Simulation summary

Compound	Space group	Functional	Magnetic moment per atom [μB per atom]
Lu5NiPb3	P63/mcm	DFT-r2SCAN	0.00